DFT results

tetragonal NaFe4As4 in P4mm, tetragonal
functional: r²SCAN
conventional cell volume (Z = 1): 192.7 Å³
volume per atom: 21.41 Å³

CaSnN2 in P4/nmm
functional: GGA-PBEsol
conventional cell volume: 124.9 Å³
number of formula units Z: 2

orthorhombic CaPd3In5 in Cmcm, orthorhombic
functional: r²SCAN
conventional cell volume (36 atoms): 829.1 Å³

tetragonal Ti4W in I4/m, tetragonal
functional: PET-OMat-S (machine-learned potential)
conventional cell volume: 170.0 Å³
number of atoms in the cell: 10